First-principles data

When Ti₂Co₃Zn in P4/mmm is calculated with r2SCAN, the cohesive energy (E_coh) is 4.48 eV atom⁻¹, the density of states at the Fermi energy is 0.58 per eV per atom, the unrenormalized Sommerfeld coefficient γ0 is 8.22 mJ/(mol K²) and the theoretical density is 7.36 g/cm^3. We ran r2SCAN on cubic Laves phase LaAl2 in Fd-3m and found that its Cv (T = 50 K) is 18.9 J/(mol K), its Cv (T = 100 K) is 45.0 J/(mol K), its Cv (T = 200 K) is 64.5 J/(mol K), its Cv (T = 298 K) is 69.9 J/(mol K), its Cv (T = 600 K) is 73.5 J/(mol K) and its Cv (T = 1000 K) is 74.4 J/(mol K). When LaAl2 (Fd-3m) is measured, the heat capacity is 73.71 J/(mol K) (298 K). When MgAu2Zn5 in Immm is calculated with r2SCAN, the distance to the convex hull is 87 meV/atom, the cohesive energy (E_coh) is 2.15 eV atom⁻¹, the density of states at the Fermi energy is 0.28 per eV per atom, the unrenormalized Sommerfeld coefficient γ0 is 5.28 mJ/(mol K²), the theoretical density is 9.08 g/cm^3 and the heat of formation with spin-orbit effects included is -0.175 eV atom⁻¹. When Sr₂Cu₂Al in C2/c is calculated with r2SCAN, the distance to the convex hull is 70 meV/atom, the cohesive energy (E_coh) is 3.13 eV atom⁻¹, the density of states at the Fermi energy is 0.59 per eV per atom, the unrenormalized Sommerfeld coefficient γ0 is 6.90 mJ/(mol K²) and the theoretical density is 4.39 g/cm^3. We ran r2SCAN on SrPd₂Zn₂ in I4/mmm and found that its distance to the convex hull is 16 meV/atom, its cohesive energy (E_coh) is 3.18 eV atom⁻¹, its density of states at the Fermi energy is 0.33 per eV per atom, its unrenormalized Sommerfeld coefficient γ0 is 3.90 mJ/(mol K²) and its theoretical density is 7.27 g/cm^3. We ran PBEsol+DMFT on a (0001) film of VCo₃ (≈14 Å thick, Co → Fe substitution at the outermost Co sites) and found that its electronic specific heat coefficient is 32.312 mJ/(mol K²). We ran r2SCAN on Y₃ZrZn₂ in P4/mmm and found that its distance to the convex hull is 69 meV/atom, its cohesive energy (E_coh) is 3.70 eV atom⁻¹, its density of states at the Fermi energy is 0.92 per eV per atom, its unrenormalized Sommerfeld coefficient γ0 is 12.96 mJ/(mol K²) and its theoretical density is 5.53 g/cm^3. When TiFeCoSi in P4₂22 is calculated with PBEsol+DMFT, the electronic specific heat coefficient is 15.356 mJ/(mol K²). We ran PBEsol+DMFT on IrNi4 in I4/m and found that its electronic specific heat coefficient is 36.145 mJ/(mol K²). When amorphous (Zr₀.₆₇Hf₀.₃₃)O₂ is calculated with r2SCAN+rVV10 (remark: a learned potential made the glass), the phonon entropy Sph (T = 300 K) is 2.31 k_B per atom and the zero-point energy (ZPE) is 68.1 meV/atom. When WRhNiAg in P4mm is calculated with PBEsol+DMFT, the electronic specific heat coefficient is 15.056 mJ/(mol K²). When Ca₂Ti₃O₈ in C2/m is calculated with a learned potential, harmonic, at constant volume, without any electrons' part, on a structure that the potential relaxed and DFT didn't, the constant-volume heat capacity CV at 298 K (MLIP, harmonic approximation) is 240 J/(mol K). When Ta₆FeRu in I4/mmm is calculated with r2SCAN, the distance to the convex hull is 38 meV/atom, the cohesive energy (E_coh) is 7.49 eV atom⁻¹, the density of states at the Fermi energy is 0.46 per eV per atom, the unrenormalized Sommerfeld coefficient γ0 is 8.64 mJ/(mol K²), the theoretical density is 15.54 g/cm^3 and the heat of formation with spin-orbit effects included is -0.166 eV atom⁻¹. We ran r2SCAN+U on LiLa₂FeO₆ in R3̄ and found that its Cv (T = 50 K) is 34 J/(mol K), its Cv (T = 100 K) is 82 J/(mol K), its Cv (T = 200 K) is 157 J/(mol K), its Cv (T = 298 K) is 196 J/(mol K), its Cv (T = 600 K) is 233 J/(mol K) and its Cv (T = 1000 K) is 243 J/(mol K). When TaNb₂Rh₃ in P4/mmm is calculated with r2SCAN, the distance to the convex hull is 29 meV/atom, the cohesive energy (E_coh) is 6.66 eV atom⁻¹, the density of states at the Fermi energy is 0.76 per eV per atom, the unrenormalized Sommerfeld coefficient γ0 is 10.74 mJ/(mol K²), the theoretical density is 11.96 g/cm^3 and the heat of formation with spin-orbit effects included is -0.471 eV atom⁻¹. We ran PBEsol+DMFT on YFePdSi2 in I-4m2 and found that its electronic specific heat coefficient is 13.215 mJ/(mol K²).